Computed values

crystal	space group	case	method	remark	result
F6GaKPb	P312	-	r²SCAN	-	potassium 3p occupation number per atom 6.0; centroid of the occupied K 3p PDOS (E_VBM = 0) -10.49 eV; lead 6s occupation number per atom 1.9; centroid of the occupied Pb 6s PDOS (E_VBM = 0) -4.28 eV; lead 6p occupation number per atom 0.6; centroid of the occupied Pb 6p PDOS (E_VBM = 0) -3.11 eV
N2Sc3	P-3m1	-	r²SCAN	-	unit cell dimension a 3.211 Å; c 7.921 Å; calculated density 3.824 g/cm³; mean NN distance 2.198 Å
ordered Zr0.5Ti0.5O2	P2/c	O-site F, on the 4g position, fractional coordinates 0.24, 0.08, 0.59	r2SCAN with HSE06 band edges	further charges may be stable	transition level ε(1+/0) measured from the VBM 3.90 eV; donor ionization energy (1+/0) 0.84 eV
CsF6HgRb2	P21/c	-	r²SCAN	-	ΔHf -2.31 eV atom⁻¹
Cr3GaHfSe8	R3m	-	r2SCAN and PBEsol+U	-	wavenumber of the most intense infrared band 249 cm⁻¹; band strength A of the most intense IR absorption 1225 km/mol; total infrared intensity 2248 km/mol; highest LO frequency of the IR-active modes 286 cm⁻¹
Y2Rh4In3	Cmce	-	r²SCAN	-	g(EF) 0.45 per eV per atom
MgPSSe2	C2/m	calculated at 300 K	r2SCAN+rVV10	-	50% quantile of the κL-weighted phonon frequency distribution for a 100 nm grain size 51 cm⁻¹; 90% quantile of the κL-weighted phonon frequency distribution for a 100 nm grain size 108 cm⁻¹
Ti5Si3B	P63/mcm	(0001) surface, ending in half a plane of Ti2B over Ti3Si3	r²SCAN	-	specific surface energy 2.28 J/m²
AuSiSrZn2	I4mm	-	r²SCAN	-	g(EF) 0.29 per eV per atom
BNi10Pd6	Im-3m	(100)-oriented surface	r²SCAN	-	specific surface energy 1.89 J/m²
K3ClF2	Immm	-	r2SCAN + spin-orbit coupling	-	hole-band spin splitting 0.00 meV; valence-band spin-splitting constant 0.00 eV Å; conduction-band spin splitting Δc 0.00 meV; SOC-induced spin-splitting parameter α (conduction band) 0.00 eV Å
ZnCo2F6	P-31m	-	r2SCAN+U	-	conduction-band effective mass parallel to the ab plane 0.65 m0; electron effective mass along the c axis 0.70 m0